Calculated properties

| Compound | Space group | System | experiment | Functional | Result |
|---|---|---|---|---|---|
| calcium platinum silicide (CaPtSi3) | I4mm, No. 107 | - | - | PBEsol, quasi-harmonic to first order, at constant pressure, with the electrons' part, if any | Cp at room temperature (PBEsol) 115.0 J/(mol K) |
| tantalum nitride (TaN) | I4_1md, No. 109 | - | TaN (phase not stated): standard entropy 42.7 J/(mol K) (298 K) | PBEsol | standard entropy at 298.15 K 34.36 J/(mol K) |
| intermetallic Y2ZnCu | Fm-3m, No. 225 | - | - | PBEsol | average linear thermal expansion coefficient at room temperature 13.08 ×10⁻⁶ K⁻¹; thermodynamic Grüneisen parameter γth at room temperature 1.426; isobaric heat capacity at room temperature 101.32 J/(mol K); standard entropy at 298.15 K 173.20 J/(mol K) |
| intermetallic Mo3Ni | Pm-3m, No. 221 | - | - | PBEsol | lowest zone-center optical phonon frequency (negative if imaginary) 189.9 cm⁻¹; average linear thermal expansion coefficient at room temperature 7.532 ×10⁻⁶ K⁻¹; thermodynamic Grüneisen parameter γth at room temperature 2.094; isobaric heat capacity at room temperature 97.36 J/(mol K); standard entropy at 298.15 K 128.60 J/(mol K) |
| lutetium (Lu) | P6_3/mmc, No. 194 | at 0.5 GPa | Lu (A3 (hP2), P63/mmc) at ambient pressure: linear thermal expansion coefficient 4.8 10⁻⁶/K (single crystal, in the basal plane, 297 K); Lu (P63/mmc) at ambient pressure: linear thermal expansion coefficient 20.01 10⁻⁶/K (single crystal, along c, 300.8 K), heat capacity 26.86 J/(mol K) (298.15 K); Lu (hcp, P63/mmc) at ambient pressure: linear thermal expansion coefficient 9.9 10⁻⁶/K (298 K), Grüneisen parameter 1.15 | PBEsol | lowest zone-center optical phonon frequency (negative if imaginary) 74.16 cm⁻¹; average linear thermal expansion coefficient at room temperature 8.285 ×10⁻⁶ K⁻¹; linear thermal expansion coefficient perpendicular to the c axis at room temperature 5.267 ×10⁻⁶ K⁻¹; αc at room temperature 14.32 ×10⁻⁶ K⁻¹; thermodynamic Grüneisen parameter γth at room temperature 0.837; isobaric heat capacity at room temperature 25.83 J/(mol K) |
| lithium copper indium sulfide (LiCuIn2S4) | I-4, No. 82 | - | - | r2SCAN, quasi-harmonic to first order, at constant pressure | CP (r²SCAN, T = 300 K) 180.8 J/(mol K) |
| Hf6RuAl2 | P-62m | - | - | PET-MAD, quasi-harmonic to first order, at constant pressure (on a structure that the potential relaxed and DFT didn't) | constant-pressure heat capacity at room temperature from a machine-learning potential 215.1 J/(mol K) |
| rubidium potassium telluride (RbKTe) | F-43m, No. 216 | - | - | PET-OMAD-S (machine-learned potential) | average linear thermal expansion coefficient at room temperature 28.57 ×10⁻⁶ K⁻¹; thermodynamic Grüneisen parameter γth at room temperature 1.224; isobaric heat capacity at room temperature 76.26 J/(mol K); standard entropy at 298.15 K 156.24 J/(mol K) |